DFT results

| formula | symmetry | case | functional | remark | result |
|---|---|---|---|---|---|
| AgMgIn2Te4 | Fmm2 | - | r²SCAN+rVV10 | - | states at Fermi level with spin-orbit coupling 0.18 per eV per atom |
| As4Ba2LaPa | P2/m, monoclinic | - | r²SCAN+rVV10 shifted to the HSE06 gap | - | refractive index at 589 nm (at 12° from a) 3.23; refractive index at 589 nm (at 31° from c) 3.26; refractive index at 589 nm (along b) 3.54 |
| AuBa2BrO2 | R-3m, rhombohedral | - | PET-OMAD-S (machine-learned potential) | - | elastic constant C44 9.70 GPa; Poisson's ratio (Hill average) 0.366; longitudinal speed of sound in a polycrystal 3.157 km/s; transverse speed of sound in a polycrystal 1.452 km/s; elastic Debye temperature 163.4 K |
| NaCl-type LiI (100)/hexagonal SrCuAs (10-10) heterojunction | - | - | r²SCAN+rVV10 with HSE06 band edges | - | valence offset (film less substrate) -3.27 eV; conduction offset (film less substrate) 1.17 eV |
| FePTe | P21/c, monoclinic | - | r²SCAN | - | elastic constant (C46) -24.3 GPa |
| Cr4Mo5V | P4/mmm, tetragonal | - | r²SCAN | - | shear modulus 108 GPa; Young's modulus 281 GPa; Poisson ratio 0.30; density 8.91 g/cm³; hydrostatic bulk modulus 234 GPa; universal anisotropy index 0.50 |
| FO4PZr | C2/c, monoclinic | interstitial oxygen | HSE06 | further charges may be stable | transition level above valence band (+1/0) 1.33 eV; transition level below conduction band (+1/0) 4.80 eV |
| NiPt | P-1 | - | r²SCAN | - | electrons per atom (filled shells, Ni 3d) 8.7; band centre from the Fermi level (filled shells, Ni 3d) -2.18 eV; electrons per atom (filled shells, Pt 5d) 9.0; band centre from the Fermi level (filled shells, Pt 5d) -3.76 eV |